DFT results

optB88-vdW run on VSi3C4 (Cm) (remark: another spin order may be lower) finished: magnetic moment = 0.99 μB per formula unit
r2SCAN run on Li2ZnGe3 (P3m1) finished: magnetic moment = 0.00 μB per formula unit
r2SCAN run on ScZrNi2Si2 (P-6m2) finished: magnetic moment = 0.00 μB per formula unit
r2SCAN run on BeGeO3 (Aem2) finished: magnetic moment = 0.00 μB per formula unit
PBEsol run on Ni7Zn3 (C2/m) finished: magnetic moment = 1.63 μB per formula unit
r2SCAN run on Pb3WO6 (R3) finished: magnetic moment = 0.00 μB per formula unit
r2SCAN run on CaLa2O2 (I4/mmm) finished: magnetic moment = 1.15 μB per formula unit
vdW-DF-cx run on MnFeZn4 (Immm) (remark: another spin order may be lower) finished: magnetic moment = 5.15 μB per formula unit
r2SCAN+rVV10 run on trigonal cesium bismuth bromide finished: magnetic moment = 0.00 μB per formula unit
PBE run on V6Pd (R-3) finished: magnetic moment = 0.00 μB per formula unit
HSE06 run on YCoF6 (R-3) (remark: another spin order may be lower) finished: magnetic moment = 4.0 μB per formula unit
r2SCAN+U run on Li2NiMoO4 (P-1) finished: magnetic moment = 0.00 μB per formula unit
r2SCAN run on Hf3ZrAsN4Te (P-3m1) finished: magnetic moment = 0.00 μB per formula unit
r2SCAN+D4 run on LiGeSeS (P2_1/c) finished: magnetic moment = 0.00 μB per formula unit
PBE run on Th2Pt2In (P4/mbm) finished: magnetic moment = 0.00 μB per formula unit
r2SCAN+rVV10 run on LaPt2B (P6_222) finished: magnetic moment = 0.00 μB per formula unit